Calculated properties

- vimsite (CaB2O6H4): r2SCAN lattice vibrational entropy at 50 K 8 J/(mol K), lattice vibrational entropy at 100 K 30 J/(mol K), lattice vibrational entropy at 200 K 84 J/(mol K), lattice vibrational entropy at 298 K 139 J/(mol K), lattice vibrational entropy at 600 K 278 J/(mol K), lattice vibrational entropy at 1000 K 408 J/(mol K)
- In2MgP2 [P63/mmc]: r2SCAN lattice vibrational entropy at 50 K 21.5 J/(mol K), lattice vibrational entropy at 100 K 60.5 J/(mol K), lattice vibrational entropy at 200 K 125.5 J/(mol K), lattice vibrational entropy at 298 K 170.5 J/(mol K), lattice vibrational entropy at 600 K 254.5 J/(mol K), lattice vibrational entropy at 1000 K 317.5 J/(mol K)
- GaFeLa2O6 [P21/c]: r2SCAN+U lattice vibrational entropy at 50 K 14 J/(mol K), lattice vibrational entropy at 100 K 54 J/(mol K), lattice vibrational entropy at 200 K 143 J/(mol K), lattice vibrational entropy at 298 K 217 J/(mol K), lattice vibrational entropy at 600 K 373 J/(mol K), lattice vibrational entropy at 1000 K 495 J/(mol K)
- Mn2C [Pnnm]: r2SCAN lattice vibrational entropy at 50 K 2.4 J/(mol K), lattice vibrational entropy at 100 K 13.2 J/(mol K), lattice vibrational entropy at 200 K 38.4 J/(mol K), lattice vibrational entropy at 298 K 59.4 J/(mol K), lattice vibrational entropy at 600 K 105.0 J/(mol K), lattice vibrational entropy at 1000 K 141.6 J/(mol K)